{"compound": "SnMn2Zr2", "space_group": "Cmmm, orthorhombic", "method": "DFT (r2SCAN)", "mean Bader effective charge QB of Zr [e]": 1.09, "mean Bader effective charge QB of Mn [e]": -0.56, "mean Bader effective charge QB of Sn [e]": -1.06}
{"compound": "AgIrLa2", "space_group": "Pnma, orthorhombic", "method": "DFT (r2SCAN)", "Drude plasma frequency [eV]": 2.32, "rms Fermi velocity ⟨v_F²⟩^(1/2) [×10⁵ m/s]": 2.73, "bulk resistivity × electron mean free path [×10⁻¹⁶ Ω m²]": 27.1, "lowest plasma frequency ωp [eV]": 2.07, "maximum plasma energy ħω_p [eV]": 2.50, "resistivity scaling figure of merit ρλ for the best axis [×10⁻¹⁶ Ω m²]": 24.0}
{"compound": "Mg3Cd5S7Te", "space_group": "Cm, monoclinic", "method": "DFT (r2SCAN)", "harmonic average of the effective mass of holes over crystal directions [mₑ]": 0.551}
{"compound": "Sc6PtAl5", "space_group": "Cmmm", "method": "DFT (r2SCAN)", "calculated electronic band gap Eg with SOC included [eV]": 0.00}